tetragonal Ba2Ca2FSb2 [I4/mmm, no. 139] by r2SCAN+rVV10 → energy above hull 21 meV/atom, cohesive energy 4.05 eV/atom, states at Fermi level 0.52 per eV per atom, unenhanced Sommerfeld coefficient 8.47 mJ/(mol K²), density 4.78 g/cm³, formation energy with spin-orbit coupling -1.860 eV/atom
orthorhombic Ag8S6V [Pmn21, no. 31] by r2SCAN → energy above hull 14 meV/atom, cohesive energy 3.33 eV/atom, states at Fermi level 0.11 per eV per atom, unenhanced Sommerfeld coefficient 4.1 mJ/(mol K²), density 6.11 g/cm³
Fe13Si3 [Amm2] by r2SCAN → energy above hull 57 meV/atom, cohesive energy 4.78 eV/atom, states at Fermi level 0.47 per eV per atom, unenhanced Sommerfeld coefficient 17.6 mJ/(mol K²), density 7.27 g/cm³
orthorhombic AlNi6Sc5 [Immm, no. 71] by r2SCAN → energy above hull 45 meV/atom, cohesive energy 4.79 eV/atom, states at Fermi level 0.60 per eV per atom, unenhanced Sommerfeld coefficient 17.0 mJ/(mol K²), density 5.60 g/cm³
MoCrRh2 [I4/mmm] by r2SCAN → energy above hull 80 meV/atom, cohesive energy 5.11 eV/atom, states at Fermi level 0.88 per eV per atom, unenhanced Sommerfeld coefficient 8.28 mJ/(mol K²), density 10.54 g/cm³
LaY2Sn [P4/mmm] by r2SCAN → energy above hull 114 meV/atom, cohesive energy 4.32 eV/atom, states at Fermi level 0.92 per eV per atom, unenhanced Sommerfeld coefficient 8.72 mJ/(mol K²), density 6.06 g/cm³, formation energy with spin-orbit coupling -0.465 eV/atom
SrCa2LaRh [P4/mmm] by r2SCAN → energy above hull 31 meV/atom, cohesive energy 3.37 eV/atom, states at Fermi level 0.81 per eV per atom, unenhanced Sommerfeld coefficient 9.50 mJ/(mol K²), density 3.67 g/cm³
trigonal Al13Ba7 [P-3m1, no. 164] by r2SCAN → energy above hull 30 meV/atom, cohesive energy 3.32 eV/atom, states at Fermi level 0.37 per eV per atom, unenhanced Sommerfeld coefficient 17.4 mJ/(mol K²), density 3.99 g/cm³ [observed: density = 3.87 g/cm³ (single crystal, measured density)]
tetragonal Au7Ca2Ge [P-4m2, no. 115] by r2SCAN → energy above hull 88 meV/atom, cohesive energy 3.64 eV/atom, states at Fermi level 0.31 per eV per atom, unenhanced Sommerfeld coefficient 7.3 mJ/(mol K²), density 12.07 g/cm³, formation energy with spin-orbit coupling -0.439 eV/atom
cubic CuNi5S8 [F-43m, no. 216] by r2SCAN → energy above hull 4 meV/atom, cohesive energy 4.08 eV/atom, states at Fermi level 0.48 per eV per atom, unenhanced Sommerfeld coefficient 15.8 mJ/(mol K²), density 4.77 g/cm³
monoclinic C6TaTi5 [C2/m, no. 12] by r2SCAN → energy above hull 0.0 meV/atom, cohesive energy 7.40 eV/atom, states at Fermi level 0.18 per eV per atom, unenhanced Sommerfeld coefficient 5.2 mJ/(mol K²), density 6.61 g/cm³, formation energy with spin-orbit coupling -0.977 eV/atom
NbVCrFe [F-43m] by r2SCAN → energy above hull 124 meV/atom, cohesive energy 4.75 eV/atom, states at Fermi level 0.73 per eV per atom, unenhanced Sommerfeld coefficient 6.88 mJ/(mol K²), density 7.53 g/cm³
Rh2GeSb [Pmc21] by r2SCAN → energy above hull 15 meV/atom, cohesive energy 4.88 eV/atom, states at Fermi level 0.15 per eV per atom, unenhanced Sommerfeld coefficient 1.40 mJ/(mol K²), density 9.76 g/cm³, formation energy with spin-orbit coupling -0.549 eV/atom
Ag2CuGaS4 [I-4] by r2SCAN → energy above hull 71 meV/atom, cohesive energy 3.38 eV/atom, states at Fermi level 0.81 per eV per atom, unenhanced Sommerfeld coefficient 15.28 mJ/(mol K²), density 4.81 g/cm³
hexagonal Ba5In5Sn [P-6m2, no. 187] by r2SCAN → energy above hull 38 meV/atom, cohesive energy 2.95 eV/atom, states at Fermi level 0.33 per eV per atom, unenhanced Sommerfeld coefficient 8.7 mJ/(mol K²), density 5.72 g/cm³, formation energy with spin-orbit coupling -0.639 eV/atom
orthorhombic V3Zn [Cmmm, no. 65] by r2SCAN → energy above hull 8 meV/atom, cohesive energy 3.91 eV/atom, states at Fermi level 0.89 per eV per atom, unenhanced Sommerfeld coefficient 8.44 mJ/(mol K²), density 6.77 g/cm³